- corundum-type V2O3 (R-3c): mBEEF volume of the conventional unit cell (hexagonal axes) 304.1 Å³, number of formula units Z 6
- Fr2HgI4 (P21/m): r2SCAN+rVV10 volume of the conventional unit cell 678.4 Å³, number of formula units Z 2, volume per atom 48.46 Å³